Calculated properties

[HSE06 with spin–orbit coupling] InGaO2 (R-3m), electrons: thermoelectric power at 600 K and a carrier density of 1e+18 cm⁻³ = 93 μV/K, thermoelectric power at 600 K and a carrier density of 1e+19 cm⁻³ = 68 μV/K, thermoelectric power at 600 K and a carrier density of 1e+20 cm⁻³ = -131 μV/K, thermoelectric power at 600 K and a carrier density of 1e+21 cm⁻³ = -74 μV/K
[r²SCAN] Fe2 Pt1 (I4/mmm): largest local moment = 3.06 μ_B, magnetisation μ0M = 1.89 T, absolute spin polarisation at the Fermi level = 73 %, ferromagnetic stabilization energy relative to the lowest competing magnetic order = 14.4 meV per magnetic atom
[r²SCAN] CmRhIr (Imma): Rh-site Vzz = -8.46 ×10²¹ V/m², EFG asymmetry parameter η at the Rh site = 0.06
[r²SCAN] Bi1 Br1 O2 Sr1 (Cmcm), at a temperature of 600 K: lattice thermal conductivity along the a axis within a single 100 nm grain = 1.6 W/(m·K), lattice contribution to the thermal conductivity along b within one grain of size 100 nm = 0.44 W/(m·K), κL along c in a single 100 nm grain = 2.5 W/(m·K)
[r²SCAN] BaMgTe2O7 (Ama2): maximum squared thickness-shear coupling factor = 1.2 %, maximum effective transverse piezoelectric stress constant of a clamped thin film = 0.47 C/m², largest energy harvesting figure of merit e31,f²/ε = 1.3 GPa
[r2SCAN+rVV10] Pu1 Rb2 S4 Th1 (P2/m): plasma energy = 0.86 eV, √⟨v_F²⟩ = 1.66 ×10⁵ m/s, product of resistivity and mean free path = 126 ×10⁻¹⁶ Ω m², minimum plasma frequency = 0.35 eV, largest intraband plasma frequency = 1.06 eV, resistivity–mean free path product along the best axis = 77.9 ×10⁻¹⁶ Ω m²
[r2SCAN+rVV10] film of NiTe2 (0001) [P-3m1] on MgS (100) [Fm-3m] (remark: this method failed a lab check: work of separation): interfacial work of separation = 0.319 J/m^2
[r2SCAN+rVV10] Nb2 S3 (P21/m): total magnetic moment per atom = 0.00 Bohr magnetons per atom
[r²SCAN] Gd1 Li1 S2 (R-3m): asymptotic Curie temperature = -10 K
[r2SCAN shifted to the HSE06 gap] Ag7 F31 Hf6 (R-3): E_onset (direct absorption, α = 1/μm) = 5.64 eV, calculated excess of the optical onset over the energy gap = 0.81 eV, E_onset (direct absorption, α = 10/μm) = 7.81 eV, direct optical absorption coefficient α at λ = 589 nm = 0.00 per μm, η_max of an ideal 0.5 μm thick solar cell (direct transitions only) = 0.0 %
[r2SCAN+rVV10] C12H8O10P2W2 (P-1): effective hole mass 6° away from the [1−1−1] direction = 1.4 m_0, effective hole mass 20° away from the [11−1] direction = 9.8 m_0
[SevenNet-0 (machine-learned potential)] orthorhombic beryllium silicon nitride (Pna21), Nb_Si defect, 1/8 substitution: substitution energy = 2.29 eV
[r2SCAN with HSE06 band edges] rhombohedral perovskite BiAlO3, Cl_O defect, at the allowed chemical potentials that minimize its formation energy (remark: further charges may be stable): formation energy (charge +1, Fermi level at VBM) = 1.22 eV, formation energy (charge 0, Fermi level at VBM) = 5.35 eV
[r2SCAN+U] Nb1 O4 Ti1 (P21/c): bulk modulus B = 213 GPa
[r²SCAN] gallium niobate (GaNbO4) (I-4m2): calculated minimum direct energy gap = 2.496 eV
[r2SCAN+rVV10] C9H12N2O2S (P21): electron density-of-states effective mass = 4.3 m_0, effective density of states in the conduction band at 300 K = 2.2e+20 cm^-3, energy of the next conduction band above the lowest one = 0.23 eV, hole effective mass mp* = 7.0 m_0, density-of-states mass md* for holes = 7.9 m_0, effective density of states in the valence band at 300 K = 5.5e+20 cm^-3